Computed values

Within r2SCAN, cubic BaRuAl3 (space group Pm-3m) is found to have an unscreened intraband plasma energy of 3.02 eV, a first (lowest) plasmon energy of 12.66 eV, a solar energy absorption of an opaque layer of 61 %, a visible light transmittance of a 10 nm film of 30 % and an absorptive part ε2 of the interband dielectric function averaged from 800 to 2500 nm of 6.3. Within r2SCAN, orthorhombic ordered Zr0.5Ti1.5Co (space group Cmcm) is found to have a Zr 4d orbital occupancy per atom of 3.2, an occupied Zr 4d band centre relative to EF of -1.80 eV, a Ti 3d orbital occupancy per atom of 2.9, an occupied Ti 3d band centre relative to EF of -1.68 eV, a Co 3d orbital occupancy per atom of 7.9 and an occupied Co 3d band centre relative to EF of -2.12 eV.